Simulation summary

Compound & Symmetry & Theory & Remark & Magnetic moment [μB per formula unit] \\
\hline
Pd15CuBeBi7 & P1 & DFT-r2SCAN & - & 0.00 \\
CrCsAsPTe7 & P1 & DFT-PBE & doubtful: the run may have ended in a false, metastable or unconverged electronic or spin state; another spin order may be lower & 1.00 \\
KMoF5 (potassium molybdenum fluoride) & P4/mmm & DFT-PBE & - & 0.00 \\
clinopyroxene ZnSiO3 & - & DFT-r2SCAN & - & 0.00 \\
NiRhAs & P4/nmm & DFT-r2SCAN & - & 0.00 \\
FeSi-type MnSi & - & vdW-DF2 & - & 0.99 \\
MnZn6Ga6 & C2/m & DFT (LDA) & another spin order may be lower & 2.19 \\
SrLaCl3 (strontium lanthanum chloride) & Cmmm & DFT-r2SCAN & - & 0.00 \\